Computed values

Task: estimate the r2SCAN+U+rVV10 result for Fe2CrI8 (Cm, monoclinic).
Answer: average volume of iron atoms by Bader partitioning 14.8 Å3, average volume of chromium atoms by Bader partitioning 11.9 Å3 and average volume of iodine atoms by Bader partitioning 45.7 Å3

Q: What does r²SCAN give for La3RhPd2InSn2 (Amm2)?
A: The average volume of lanthanum atoms by Bader partitioning is 22.4 Å3, the average volume of rhodium atoms by Bader partitioning is 22.0 Å3, the average volume of palladium atoms by Bader partitioning is 25.4 Å3, the average volume of indium atoms by Bader partitioning is 23.8 Å3 and the average volume of tin atoms by Bader partitioning is 25.1 Å3.

Q: What does r²SCAN give for Ca5Cu2Ag (I4/mcm, tetragonal)?
A: The average volume of calcium atoms by Bader partitioning is 17.9 Å3, the average volume of copper atoms by Bader partitioning is 36.7 Å3 and the average volume of silver atoms by Bader partitioning is 58.3 Å3.

Task: estimate the r²SCAN result for Sc5Ni4Ge4Si2 (Immm, orthorhombic).
Answer: average volume of scandium atoms by Bader partitioning 11.2 Å3, average volume of nickel atoms by Bader partitioning 15.3 Å3, average volume of germanium atoms by Bader partitioning 20.6 Å3 and average volume of silicon atoms by Bader partitioning 19.2 Å3

Q: What does r2SCAN+U give for 6H-A Ba3NiSb2O9?
A: The average volume of barium atoms by Bader partitioning is 22.5 Å3, the average volume of nickel atoms by Bader partitioning is 8.8 Å3, the average volume of antimony atoms by Bader partitioning is 8.9 Å3 and the average volume of oxygen atoms by Bader partitioning is 13.3 Å3.

Q: What does r2SCAN+rVV10 give for KOH·4H2O (P21/c, monoclinic)?
A: The average volume of potassium atoms by Bader partitioning is 19.9 Å3, the average volume of oxygen atoms by Bader partitioning is 18.9 Å3 and the average volume of hydrogen atoms by Bader partitioning is 1.8 Å3.

Task: estimate the r2SCAN+rVV10 result for RbAgMg2Br6 (C2/c, monoclinic).
Answer: average volume of rubidium atoms by Bader partitioning 27.1 Å3, average volume of silver atoms by Bader partitioning 24.9 Å3, average volume of magnesium atoms by Bader partitioning 6.7 Å3 and average volume of bromine atoms by Bader partitioning 43.3 Å3

Task: estimate the r2SCAN+rVV10 result for C8H6N2O2 (P-1, triclinic).
Answer: average volume of carbon atoms by Bader partitioning 9.5 Å3, average volume of hydrogen atoms by Bader partitioning 4.5 Å3, average volume of oxygen atoms by Bader partitioning 15.0 Å3 and average volume of nitrogen atoms by Bader partitioning 19.7 Å3

Task: estimate the r²SCAN result for La3RhAl3Ge2 (P-62m, hexagonal).
Answer: average volume of lanthanum atoms by Bader partitioning 22.5 Å3, average volume of rhodium atoms by Bader partitioning 29.9 Å3, average volume of aluminum atoms by Bader partitioning 15.8 Å3 and average volume of germanium atoms by Bader partitioning 29.2 Å3

Task: estimate the r2SCAN+rVV10 result for C18H12N2O4Zn (P-1, triclinic).
Answer: average volume of nitrogen atoms by Bader partitioning 13.7 Å3, average volume of hydrogen atoms by Bader partitioning 6.0 Å3, average volume of zinc atoms by Bader partitioning 9.3 Å3, average volume of carbon atoms by Bader partitioning 10.3 Å3 and average volume of oxygen atoms by Bader partitioning 15.9 Å3

Q: What does r²SCAN give for Lu3NiGa5 (P-62m, hexagonal)?
A: The average volume of lutetium atoms by Bader partitioning is 15.2 Å3, the average volume of nickel atoms by Bader partitioning is 16.6 Å3 and the average volume of gallium atoms by Bader partitioning is 19.9 Å3.

Q: What does r²SCAN give for Mg4Pd2Zn (P4/mmm)?
A: The average volume of magnesium atoms by Bader partitioning is 6.8 Å3, the average volume of palladium atoms by Bader partitioning is 38.3 Å3 and the average volume of zinc atoms by Bader partitioning is 22.9 Å3.